According to HSE06, the rock-salt strontium sulfide (1 1 0) surface (top layer a half layer of SrS, then SrS, from the bulk band edges) has a valence band maximum below the vacuum level of 5.23 eV.
According to HSE06, the (101) surface of Cs2HgO2 [I4/mmm] (ending in Cs over O, from the bulk band edges) has a valence band maximum below the vacuum level of 3.84 eV.
According to HSE06, a (1 1 0) slab of Ba6Fe8S15 (barium iron sulfide) [I4/m] (top layer Ba2S, then S, from the bulk band edges) has a valence band maximum below the vacuum level of 3.31 eV.
At the HSE06 level, the (101) surface of Ta2Co2AlSb [I-42d] (ending in TaSb over Co and TaAl, from the bulk band edges) shows a valence band maximum below the vacuum level of 4.79 eV.
At the TASK level, a (0 1 0) slab of Cs2TlAs (cesium thallium arsenide) [P2_1/m] (thickness t = 5.0 Å) shows a valence band maximum below the vacuum level of 0.94 eV.
According to r2SCAN+rVV10, the (110) surface of HgCd2SeS2 [Cmc21] has a valence band maximum below the vacuum level of 6.08 eV.
At the HSE06 level, a (1 -1 0) slab of Cu4Mo5O17 (copper molybdenum oxide) [P-1] (top layer O, then Cu, O and 2 O, from the bulk band edges) shows a valence band maximum below the vacuum level of 6.72 eV.
At the r2SCAN+rVV10 level, the (110) surface of tetragonal TlInSe2 [I4/mcm] shows a valence band maximum below the vacuum level of 4.64 eV.
At the r2SCAN+rVV10 level, the silver nitrate phase II (1 0 0) surface shows a valence band maximum below the vacuum level of 6.70 eV.
According to r2SCAN, the (001) surface of Cs3H2F [Immm] (6.5 Å film) has a valence band maximum below the vacuum level of 3.05 eV.
According to r2SCAN+rVV10, a (0 0 1) slab of Cu2MgSnTe4 (copper magnesium tin telluride) [I-42m] (top layer a half layer of Cu, then 2 Te, from the bulk band edges) has a valence band maximum below the vacuum level of 4.78 eV.
At the r2SCAN+rVV10 level, a (1 0 0) slab of BiInS3 (bismuth indium sulfide) [P2_1/m] shows a valence band maximum below the vacuum level of 6.27 eV.
At the r2SCAN level, a (0 0 1) slab of CeY3S6 (cerium yttrium sulfide) [P2_1/m] (top layer S, then YS, from the bulk band edges) shows a valence band maximum below the vacuum level of 4.30 eV.
At the HSE06 level, the Ga2MgTeO6 (1 0 0) surface [C2/c] (top layer Ga, then O, from the bulk band edges) shows a valence band maximum below the vacuum level of 6.64 eV.
At the MVS level, the (100) surface of Cs2MgCl4 [I4/mmm] (10.1 Å film) shows a valence band maximum below the vacuum level of 6.11 eV.
At the r2SCAN+U level, a (2 0 1) slab of Ca4Mn2O7 (calcium manganese oxide) [Cmce] (top layer CaO, then 2 O, Ca, Mn and O, from the bulk band edges) shows a valence band maximum below the vacuum level of 3.63 eV.
At the r2SCAN level, a (10-11) slab of BaNbO3 (barium niobium oxide) [P6_3/mmc] (top layer BaO3, then BaO, from the bulk band edges) shows a valence band maximum below the vacuum level of 2.44 eV.
According to HSE06, the CsOH·3H2O (1 0 -1) surface [P2_1/c] (top layer H, then CsH, from the bulk band edges) has a valence band maximum below the vacuum level of 6.79 eV.
At the r2SCAN+rVV10 level, the sodium tetrabromogallate (1 0 0) surface [Pnma] (top layer 2 Br, then Na, from the bulk band edges) shows a valence band maximum below the vacuum level of 7.20 eV.
According to HSE12+SOC, a (1 1 0) slab of La2PtN2 (lanthanum platinum nitride) [I4/mmm] (thickness t = 10.5 Å) has a valence band maximum below the vacuum level of 3.15 eV.
According to r2SCAN+D4, the BiGeTe3 (0001) surface [P-31m] has a valence band maximum below the vacuum level of 5.26 eV.
At the r2SCAN level, the ZnTlRbSiTe4 (1 1 0) surface [I222] shows a valence band maximum below the vacuum level of 3.90 eV.
At the r2SCAN+rVV10 level, the (110) surface of LaAuSe2 [Pbcm] (ending in Se over La, from the bulk band edges) shows a valence band maximum below the vacuum level of 4.98 eV.
At the HSE06 level, the (100) surface of Ba3GeO5 [P4/ncc] (ending in Ba over O, from the bulk band edges) shows a valence band maximum below the vacuum level of 4.00 eV.